Calculated properties

NaSnS2 (space group Fd-3m) / PBEsol / formation enthalpy -0.72 eV per atom
A15 Cr$_{3}$Ir / vdW-DF2 / formation enthalpy -0.06 eV per atom
NH$_{4}$NiGa$_{2}$(PO$_{4}$)$_{3}$·2H$_{2}$O (space group C2/c, monoclinic) / r2SCAN+U / formation enthalpy -1.76 eV per atom
TlCuPu$_{2}$S$_{4}$ (space group Cmcm, orthorhombic) / r2SCAN / formation enthalpy -1.52 eV per atom